DFT results

Task: estimate the r²SCAN result for KCuTe in No. 194.
Answer: cell volume (6 atoms) 171.8 Å³ and volume per atom 28.63 Å³